LuMoO4 [C2/c, monoclinic]
functional: r2SCAN meta-GGA
unit cell volume (Z = 4): 281.3 Å³

CsCuHfSe3 [Cmcm, orthorhombic]
functional: r2SCAN+rVV10
cell volume: 625.4 Å³
number of formula units Z: 4

Li4YSbO6 [C2, monoclinic]
functional: DFT (PBEsol)
conventional cell volume: 245.6 Å³
number of formula units Z: 2

Mg2Cd2SeS3 [P1]
functional: DFT (PBEsol)
unit cell volume: 189.7 Å³
number of atoms in the cell: 8

delafossite copper scandium oxide [R-3m, rhombohedral]
functional: DFT (PBEsol)
cell volume (hexagonal axes): 150.5 Å³
number of formula units Z: 3

SrTa4O8 [Cm]
functional: r2SCAN meta-GGA
cell volume V (Z = 6): 975.8 Å³

Cd2SbCl [P3m1]
functional: PET-OMat-S (machine-learned potential)
volume of the conventional unit cell: 139.7 Å³
number of atoms in the cell: 4
volume per atom: 34.93 Å³

K3NaNb4O12 [Im-3m, cubic]
functional: DFT (PBEsol)
volume of the conventional unit cell: 502.5 Å³
number of formula units Z: 2
volume per atom: 12.56 Å³

Nb4GaC2P [P-6m2, hexagonal]
functional: PET-OMAD-S (machine-learned potential)
conventional cell volume: 110.6 Å³
number of atoms in the cell: 8

Fe4Co3MnB4 [Amm2, orthorhombic]
functional: r2SCAN meta-GGA
conventional cell volume: 217.5 Å³
number of atoms in the cell: 24
volume per atom: 9.063 Å³

Ba3Dy4O9 [R32, rhombohedral]
functional: r2SCAN meta-GGA
cell volume (hexagonal axes): 817.4 Å³
number of formula units Z: 3

BaCaAg2As2 [C2/m, monoclinic]
functional: HISS+SOC
unit cell volume: 299.3 Å³
number of formula units Z: 2